Computed values

| Compound | Symmetry | Functional | avg. Bader vol. (Ca) [Å^3] | avg. Bader vol. (Ir) [Å^3] | avg. Bader vol. (Si) [Å^3] |
|---|---|---|---|---|---|
| Ca2IrSi2 | C2/m | DFT-r2SCAN | 14.0 | 27.3 | 23.5 |